| formula | symmetry | method | RI (long-wavelength limit) | optical dielectric constant | n at 589 nm | Δn (long-wavelength limit) | birefringence at 589 nm | Abbe value |
|---|---|---|---|---|---|---|---|---|
| C18H14ClN3O3 | P-1 | r²SCAN+rVV10 shifted to the HSE06 gap | 1.80 | 3.24 | 1.85 | 0.283 | 0.319 | 22 |
| Ba2Sr6MnTi7O24 | Cmm2 | r²SCAN+U shifted to the HSE06 gap | 2.25 | 5.04 | 2.34 | 0.003 | 0.005 | 17 |